compound  space group  system  functional  γ_surf [J/m2]
Ir₂Pd₃(10-11) surface  R-3m  4.7 Å thick film  SevenNet-l3i5 (machine-learned potential)  1.36